Simulation summary

Crystal & Space group & System & Theory & Remark & Result \\
\hline
Y$_3$Si$_5$ on Si(001), with S segregated at the interface & - & - & r²SCAN & - & γ$_{int}$ 0.59 J m-2 \\
SrAuO$_2$ & #51 & - & r²SCAN & has imaginary modes & most negative phonon frequency -491 cm-1 \\
Li$_2$BeI$_4$ & #121 & - & r2SCAN+rVV10 & - & ab-plane effective electron mass 0.53 m_e; electron effective mass along the c axis 0.63 m_e \\
Sc$_3$NiAg & #69 & - & r²SCAN & - & Im ε$_{inter}$ at ħω = 3 eV 11; Im ε$_{inter}$ at ħω = 5 eV 6.3 \\
NbCoRuGa & #216 & - & r²SCAN & - & unscreened plasma energy of the conduction electrons 2.77 eV; position of the lowest plasmon resonance 16.03 eV; opaque-surface solar absorptance α$_{sol}$ 48 %; visible light transmittance of a 10 nm film 18 %; interband ε$_2$ averaged over 800–2500 nm 20 \\
TaPdHg2 & P4/mmm & - & RPA@r2SCAN & - & ΔH$_f$ 0.27 eV atom⁻¹ \\
ordered CuTe$_{0.5}$Se$_{1.5}$ & #9 & - & r²SCAN & - & bulk modulus divided by modulus of rigidity 2.39; longitudinal elastic wave velocity (v$_l$) 3.42 km/s; shear-wave speed c$_s$ 1.77 km/s; Debye velocity 1.98 km/s; θ$_{Debye}$ 207 K; minimum lattice thermal conductivity 0.47 W/(m·K) \\
Mg$_2$TiO$_4$ & #12 & - & SevenNet-0 (machine-learned potential) & - & V/N 11.9 Å3/atom \\
ordered CdTe$_{0.5}$S$_{0.5}$Se$_2$ & C2/m, monoclinic & superlattice, 1/1 stacking & GGA-PBEsol & - & ΔH$_f$ -0.14 eV atom⁻¹ \\
reidite (ZrSiO4) & I41/a & F on O's site, in the growth that favours it most & r2SCAN with HSE06 band edges & further charges may be stable & formation energy ΔE$_f$ with the Fermi level at the center of the bandgap -0.21 eV \\
Li2HfF6 & P-31m & interstitial F & HSE & - & (0/+) CTL above the VBM 1.40 eV; (0/+) CTL below the CBM 8.50 eV; (−/0) CTL above the VBM 2.66 eV; (−/0) CTL below the CBM 7.24 eV \\
Hf(CN$_2$)$_2$ & #15 & - & r²SCAN & - & V/N 16.3 Å3/atom \\
NbPtSi & #62 & - & r²SCAN & - & real permittivity ε′ at 633 nm 7.9; imaginary dielectric function ε$_2$(633 nm) 21 \\
Co5MnSe8 & F-43m & - & r²SCAN & - & avg. spin mag. moment per Mn (own + induced) 4.7 Bohr magnetons \\
Cu$_2$ZnIn$_2$S$_5$ & #8 & at 300 K & r²SCAN & - & κ$_L$ 8.2 W/(m·K); lattice thermal conductivity without isotope scattering 8.2 W/(m·K); lattice thermal conductivity at a grain size of 100 nm 3.4 W/(m·K); lattice heat diffusivity 4.5 mm²/s; heat capacity at constant volume (C$_v$) 1.81 MJ/(m³ K); anharmonic linewidth/frequency (heat-capacity-weighted, %) 2.1 \\
YGa$_3$Al$_2$ & #164 & neutral vacancy on the gallium sublattice ($\mathrm{V_{Ga}}$) (10-fold site), 36-atom cell, from the pure elements & PET-MAD-S 1.6 (machine-learned potential) & - & formation energy E$_f$ 1.07 eV \\